Simulation summary

We ran DFT (PBEsol) on CoNiPt₂ in P1̄, no. 2 and found that its unit cell volume is 103.4 Å³ and its number of formula units Z is 2.
When Pd₅InAs in P4/mmm, no. 123 is calculated with r2SCAN+D3(BJ)-ATM, the volume of the unit cell (7 atoms) is 112.0 Å³ and the volume per atom is 16.01 Å³.
When AlIn₅N₆ in Cm, no. 8 is calculated with SevenNet-l3i5 (machine-learned potential), the volume of the unit cell is 362.4 Å³ and the number of formula units Z is 2.
When NaScS₂ in R3̄m, no. 166 is calculated with r2SCAN meta-GGA, the unit cell volume (hexagonal axes, 12 atoms) is 241.2 Å³ and the volume per atom is 20.10 Å³.
We ran N12-SX on In₃Y₂SbTe₆ in Cm, no. 8 and found that its conventional cell volume (Z = 2) is 835.5 Å³.
When Hf6CSb in R-3 is calculated with HISS, the unit cell volume (hexagonal axes, 24 atoms) is 482.0 Å³.
When W₅Al₆ in Cmmm, no. 65 is calculated with r2SCAN meta-GGA, the unit cell volume is 332.2 Å³, the number of atoms in the cell is 22 and the volume per atom is 15.10 Å³.
We ran r2SCAN+rVV10 on AlPSe₄ in C2/c, no. 15 and found that its volume of the unit cell (Z = 4) is 671.8 Å³.
When InGaS₂ in R3m, no. 160 is calculated with PBE+D3(BJ), the cell volume V (hexagonal axes) is 284.9 Å³ and the number of formula units Z is 3.
We ran PBE+D3(BJ) on MoVS₂Te₂ in P3m1, no. 156 and found that its volume of the unit cell (Z = 1) is 122.3 Å³.
We ran DFT (PBEsol) on AuAlS₂ in R3m, no. 160 and found that its volume of the conventional unit cell (hexagonal axes, Z = 3) is 258.4 Å³.
We ran r2SCAN+rVV10 on WMoS₄ in P6̄, no. 174 and found that its conventional cell volume is 791.7 Å³, its number of formula units Z is 7 and its volume per atom is 18.85 Å³.
When GaBAs₂ in R3m, no. 160 is calculated with PET-OMat-S (machine-learned potential), the cell volume (hexagonal axes, 12 atoms) is 224.2 Å³ and the volume per atom is 18.68 Å³.
We ran HSE06 hybrid DFT on Heusler MnCo2Sb in Fm-3m and found that its unit cell volume is 214.8 Å³, its number of formula units Z is 4 and its volume per atom is 13.42 Å³.
When VRhAu in I4mm, no. 107 is calculated with MACE-MPA-0 (machine-learned potential), the unit cell volume is 92.53 Å³ and the number of atoms in the cell is 6.
We ran DFT (PBE) on MnCu₇As₄ in Amm2, no. 38 and found that its conventional cell volume is 350.6 Å³ and its number of formula units Z is 2.
When NdPt₃B in P4mm, no. 99 is calculated with DFT (PBE), the unit cell volume (Z = 1) is 83.45 Å³.
We ran DFT (PBE) on NdFe₆Ga₆ in Immm, no. 71 and found that its volume of the unit cell is 378.0 Å³ and its number of atoms in the cell is 26.
When TiNbMo2 in P2/m is calculated with SevenNet-l3i5 (machine-learned potential), the volume of the unit cell (Z = 1) is 66.12 Å³.
When Mg₃GaN in Pm3̄m, no. 221 is calculated with PET-MAD-S 1.6 (machine-learned potential), the unit-cell volume is 77.34 Å³, the number of formula units Z is 1 and the volume per atom is 15.47 Å³.
We ran r2SCAN+rVV10 on Bi₃O₄ in I4/mmm, no. 139 and found that its conventional cell volume (14 atoms) is 243.3 Å³.
We ran optB86b-vdW on niobium diarsenide in C2/m, no. 12 and found that its volume of the conventional unit cell is 218.2 Å³ and its number of atoms in the cell is 12.
When Y₄BiAsTe₂ in P2/m, no. 10 is calculated with r2SCAN+rVV10, the unit cell volume is 227.3 Å³, the number of formula units Z is 1 and the volume per atom is 28.41 Å³.
We ran SG4 on V₂CAl in R3̄m, no. 166 and found that its unit cell volume (hexagonal axes) is 143.3 Å³ and its number of atoms in the cell is 12.